First-principles data

Task: estimate the Boltzmann equation in r²SCAN, with Ca's mass set to 24.3 result for CaGa10O16 (R3m) (temperature: 300, grain: 20, mass of: Ca, mass: 24.3).
Answer: r2SCAN Boltzmann-transport lattice thermal conductivity κ_lat at 300 K, averaged over x, y and z, with the mass of one element artificially changed 4.73 W/m·K, largest principal value of the r2SCAN BTE lattice thermal conductivity tensor at 300 K with the mass of one element artificially altered 5.87 W/m·K, lowest directional κ_L at 300 K (r2SCAN, phonon BTE, mass of one element altered) 4.16 W/m·K, lattice thermal conductivity anisotropy κ_max/κ_min at 300 K with one element's mass changed (BTE, r2SCAN) 1.41, r2SCAN BTE isotope-pure κ_ph at T = 300 K, averaged over directions, with one element assigned a different mass 4.74 W/m·K and average frequency-normalised phonon broadening at 300 K from Boltzmann transport in r2SCAN with a modified mass for one element 2.71 %

Q: What does r²SCAN give for Ag2InMg (P6_3/mmc)?
A: The interband ε_2 averaged over 800–2500 nm is 13.

Q: What does PBEsol give for As5Ga3In3P (Pmm2)?
A: The lowest optical phonon frequency at Γ (imaginary shown as negative) is 45.19 cm^-1.

Q: What does r²SCAN+rVV10 shifted to the HSE06 gap give for LiPaSe4Tl2 (P2/m)?
A: The index of refraction at 589 nm along a principal axis tilted 31° from a is 2.90, the real part of the refractive index for E ∥ b at 589 nm is 3.04 and the refractive index at 589 nm at 14° to the c axis is 3.36.

Task: estimate the r²SCAN result for Ag5Au2 (C2/c).
Answer: partial DOS of Ag 4d states at E_F per eV and Ag atom 0.042 and partial DOS of Au 5d states at E_F per eV and Au atom 0.068

Task: estimate the r²SCAN result for AsGa3O7 (R3m).
Answer: c_v at 298 K 0.500 kJ/(kg K)

Task: estimate the r²SCAN+rVV10 result for C3Cl2Nb2Zr2 (P-3m1).
Answer: average volume per atom 14.8 A^3/atom

Q: What does HSE06 give for AgAuCs2Te2 (P-6m2) (uniaxial strain ∥ [0001]: +1%)?
A: The average volume per atom is 37.7 A^3/atom.

Task: estimate the r²SCAN result for the Be0.5Zr0.5O1.09N0.27/monolayer WS2 insulator-semiconductor interface (remark: a learned potential made the glass; this method failed its lab check).
Answer: insulator mass density ρ 4.488 g/cm3 and ε_∞ of the gate dielectric 4.505

Q: What does DD-RSH-CAM give for H_i in wolframite-type NbO4Sc (P2/c) (remark: further charges may be stable)?
A: The emission FWHM at 300 K for hole capture in charge state 0 is 0.77 eV.

Q: What does PBEsol give for CsO4OsRb (I-4)?
A: The second-order elastic constant C33 is 18.76 GPa, the second-order elastic constant C44 is 2.10 GPa, the Poisson's ratio (Hill) is 0.399, the longitudinal wave speed c_L in a polycrystal is 2.156 km s⁻¹, the polycrystalline shear wave velocity is 0.885 km s⁻¹ and the θ_D^el is 100.2 K.

Q: What does band alignment (HSE06, as a correction to r²SCAN) give for the HfO4Th(010) surface (C2/c) (against: InP) (remark: about 0.4 eV less on a face of like energy)?
A: The lower of the electron and hole barriers from InP (HSE06, most stable facet) is 2.32 eV.